Task: estimate the r2SCAN+rVV10 result for a zinc telluride (100)/cubic cadmium sulfide (100) heterostructure, coincidence cell 2.
Answer: valence offset (film less substrate) 1.31 eV

Q: What does MS0 give for Ge$_2$TaZr$_2$ [#127]?
A: The density of states within about 0.4 eV of the Fermi level is 0.468 states/eV per atom.

Task: estimate the r2SCAN with spin–orbit coupling result for PbVO2(PO4) [P21/c].
Answer: valence spin splitting 0.00 meV, valence spin splitting coefficient α 0.00 eV Å, conduction spin splitting 0.00 meV and conduction spin splitting coefficient α 0.00 eV Å

Task: estimate the r2SCAN result for ordered Hf$_{0.5}$Zr$_{0.5}$As$_{0.5}$P$_{0.5}$ [#186].
Answer: density of states within about 0.2 eV of the Fermi level 0.252 states/eV per atom

Task: estimate the r2SCAN+rVV10 result for Cs$_2$Se$_3$Sn [#12].
Answer: mean phonon frequency (Cs) 52 cm-1, mean phonon frequency (Sn) 146 cm-1 and mean phonon frequency (Se) 115 cm-1

Q: What does r2SCAN with spin–orbit coupling give for TmP$_5$ (thulium pentaphosphide) [#11] (remark: The undoped crystal's own electrons and holes change the coefficient by 10 μV/K or more up to 10¹⁹ per cm³ at 600 K and up to 10²⁰ at 900 K, and the second set's often at heavier doping and lower temperature too. Those values, of which some even have their sign reversed, hang on the gap, and on giving electrons and holes the same relaxation time. r2SCAN usually makes a gap too narrow. In the DFT code and without spin-orbit coupling, HSE06 gives these bands a gap of 0.69 eV)?
A: The undoped conductivity over relaxation time (third, 300 K) is 0.0021 ×10¹⁸ per Ω m s, the undoped conductivity over relaxation time (third, 600 K) is 0.13 ×10¹⁸ per Ω m s and the undoped conductivity over relaxation time (third, 900 K) is 0.70 ×10¹⁸ per Ω m s.

Task: estimate the r2SCAN result for AcNaOSe [#129].
Answer: electrons per atom (filled shells, Se 4p) 5.0 and band centre from the valence band top (filled shells, Se 4p) -0.92 eV

Task: estimate the r2SCAN+U result for CuO$_7$RaTe$_2$ [#40].
Answer: volume 14.5 Å³/atom

Q: What does r2SCAN give for Ga$_2$ScY [#38]?
A: The log moment slope with log volume is 0.10 and the hydrostatic bulk modulus is 75.8 GPa.

Task: estimate the r2SCAN result for MgNH (magnesium imide) [#175].
Answer: rms displacement along one axis at 298 K (Mg) 0.103 Å, rms displacement along one axis at 298 K (N) 0.100 Å and rms displacement along one axis at 298 K (H) 0.212 Å

Task: estimate the r2SCAN result for IrLaO$_3$ [#62].
Answer: field gradient Vzz (La) -8.58 ×10²¹ V/m², field gradient's asymmetry (La) 0.18, quadrupole coupling size (La) 42.7 MHz and highest NQR line (La) 9.12 MHz

Q: What does HISS give for ordered Zn$_{0.5}$Cd$_{0.5}$SbTe$_2$Cl [#12]?
A: The calculated band gap is 1.62 eV.

Q: What does r2SCAN and r2SCAN+rVV10 give for ordered Mg$_{0.5}$Zn$_{0.5}$Se [#122]?
A: The highest polar longitudinal frequency is 329 cm-1.

Q: What does vdW-DF-cx give for Ti3Sn [Pm-3m] (+1% uniaxial strain along [111], other dimensions held)?
A: The lowest optical phonon at the zone centre (negative if imaginary) is 160.4 cm⁻¹.

Q: What does r2SCAN give for AlF$_6$Sr [#166]?
A: The mean Bader basin volume (Sr) is 16.0 Å³, the mean Bader basin volume (Al) is 3.0 Å³ and the mean Bader basin volume (F) is 12.9 Å³.

Q: What does r2SCAN+rVV10 give for Br$_3$CaSbYb$_2$ [#123]?
A: The nearest neighbours (Ca–Br) is 3.01 Å, the nearest neighbours (Yb–Br) is 3.01 Å and the nearest neighbours (Yb–Sb) is 3.01 Å.

Task: estimate the r2SCAN result for the (10-11) surface of HfTi2C2 [R-3m] (ending in half a plane of Hf over Ti).
Answer: outer atoms move out from slab middle (Hf) -0.14 Å

Task: estimate the PBEsol result for ordered KSn$_2$Se$_{0.5}$S$_{3.5}$ [#1] (+3% equibiaxial strain in (010)).
Answer: calculated band gap 1.54 eV

Q: What does optB88-vdW give for Br$_6$GeRbSb [#149] (remark: doubtful: it relaxed to a cell whose proportions differ from the given one's by over 8%)?
A: The calculated smallest direct gap is 2.633 eV.

Q: What does PBEsol give for Tl3AsS3 [R3m] (+1.6% biaxial strain in the (0001) plane)?
A: The lattice constant a is 9.598 Å, the lattice constant c is 6.848 Å, the density is 7.152 g/cm³, the mean distance to the nearest neighbour is 2.587 Å, the shortest distance from As to its first shell of neighbours is 2.270 Å and the longest distance from As to its first shell of neighbours is 2.270 Å.
In experiments on unstrained Tl3AsS3 (ellisite, R3m), a = 9.571, c = 6.989 Å (hexagonal axes, X-ray diffraction) and the density is 7.18 g/cm³ (calculated from X-ray cell).

Q: What does HSE06 with spin–orbit coupling give for the In$_x$Ga$_{1-x}$P (x = 0.3125)–zinc selenide heterointerface, pseudomorphic on Ge(110)?
A: The hole barrier from the first layer into the second is 0.501 eV, the calculated first layer's gap is 1.93 eV and the calculated second layer's gap is 2.32 eV.

Task: estimate the r2SCAN result for Ag$_2$MgSSe$_3$Si [#7].
Answer: mass that the first step gives off as Se 14.7 %

Task: estimate the r2SCAN result for MnRu$_2$ [#12].
Answer: resistivity times mean free path along worst axis 19.7 ×10⁻¹⁶ Ω m²

Q: What does PBEsol+U give for a (001)-oriented film of Tm (thulium) (thickness of about 8 Å, with substitution of the outermost Tm by La) (remark: doubtful)?
A: The magnetic moment is 0.63 μB/atom.